plumbous oxide (I4/m, no. 87) / r2SCAN+rVV10 / elastic constant (C16) 1.3 GPa
kesterite-type CuZn2InS4 / r²SCAN / net magnetic moment 0.00 μB/atom
C6H3KN2O4 (Cc, no. 9), negative charge carriers (e⁻) / HSE06 with spin–orbit coupling / highest power factor over relaxation time (300 K) 8.5 ×10¹⁰ W/(m K² s) / highest power factor over relaxation time (600 K) 17 ×10¹⁰ W/(m K² s) / highest power factor over relaxation time (900 K) 21 ×10¹⁰ W/(m K² s)
Na3Zn4F12 (Im-3) / r²SCAN / net magnetic moment 0.05 μB/atom
Ba4Ir3O10 (Cmce, no. 64) / r²SCAN / spin polarisation of current -100 %
a-Hf0.9Tb0.1O1.95 on WSe2 monolayer / r2SCAN with hybrid band edges (remark: a learned potential made the glass; this method failed its lab check; 4f levels left out) / electron barrier 1.515 eV / hole barrier 2.712 eV
Fr2NaAu2 (C2/c, no. 15) / r²SCAN / states at the Fermi level per eV per atom of its element (Au 5d) 0.017
Au5Ag2 (C2/c, no. 15), (100) face, 12.8 Å thick layer / PBEsol / surface energy 1.26 J/m2